Computed values

At the DFT (LDA) level, GaAl2P3 in P3m1 shows a unit cell volume (6 atoms) of 120.5 Å³. At the r2SCANh level, triclinic Ag7Cd4ZnGe4S16 in P1 shows a unit cell volume (32 atoms) of 735.0 Å³. According to GFN1-xTB (tight binding), monoclinic Ge11C in Cm has a cell volume of 534.1 Å³, a number of atoms in the cell of 24 and a volume per atom of 22.26 Å³. At the DFT (r2SCAN) level, tetragonal Y4Ag in I4/mmm shows a volume of the conventional unit cell of 298.1 Å³, a number of formula units Z of 2 and a volume per atom of 29.81 Å³.